## MoTa2Ti in No. 221
rMS-RPBEl results
remark: doubtful: it includes the strain energy of another functional's geometry
heat of formation: -0.04 eV atom⁻¹